Calculated properties

With r²SCAN, we obtain for intermetallic VNi$_{9}$Al$_{2}$ (P4/mmm) an interband ε$_{2}$ at 0.5 eV of 41, an interband ε$_{2}$ at 0.75 eV of 58, an interband ε$_{2}$ at 1 eV of 65, an interband ε$_{2}$ at 1.25 eV of 69, an interband ε$_{2}$ at 1.5 eV of 56 and an interband ε$_{2}$ at 2 eV of 33.
Calculations on Ti2Co2Cu (Immm) with PBEsol yield a cell volume per atom of 12.9 Å³ per atom.
With r2SCAN+U, we obtain for CoSnO3 (R-3) a vibrational free energy at 50 K of 65 meV atom⁻¹, a vibrational free energy at 100 K of 64 meV atom⁻¹, a vibrational free energy at 200 K of 56 meV atom⁻¹, a vibrational free energy at 298 K of 40 meV atom⁻¹, a vibrational free energy at 600 K of -45 meV atom⁻¹ and a vibrational free energy at 1000 K of -213 meV atom⁻¹.
Calculations on Hf$_{6}$NS (R$\bar{3}$) with r²SCAN yield a 11 component of the elastic stiffness tensor in Voigt notation of 243 GPa, a 12 component of the elastic stiffness tensor in Voigt notation of 89.5 GPa, a 13 component of the elastic stiffness tensor in Voigt notation of 91.2 GPa, a 33 component of the elastic stiffness tensor in Voigt notation of 213 GPa, a 44 component of the elastic stiffness tensor in Voigt notation of 75.6 GPa and a 14 component of the elastic stiffness tensor in Voigt notation of -18.7 GPa.